DFT results

HfNb in Imma by r²SCAN -> total magnetization 0.00 μB per formula unit